Computed values

Hole carriers in α-Li3AlH6 was studied in r2SCAN+SOC, where its maximum S²σ/τ at 300 K equals 23 ×10¹⁰ W/(m K² s), its maximum S²σ/τ at 600 K equals 53 ×10¹⁰ W/(m K² s) and its maximum S²σ/τ at 900 K equals 79 ×10¹⁰ W/(m K² s).
cubic Yb4MgPd (F-43m) was studied in DFT-r2SCAN, where its bulk modulus K equals 36 GPa.
Within r2SCAN+rVV10, C28H34CuN4O6 (P-1) is found to have an energy separation to the next valence band of the same spin of 0.36 eV and an energy separation between the spin-up and spin-down valence-band maxima of 0.29 eV.
Within DFT-r2SCAN, Na4Mg4Pb3 (C2/m) is found to have an energy relative to competing phases of 26 meV per atom and a total DOS at the Fermi energy of 0.05 per eV per atom.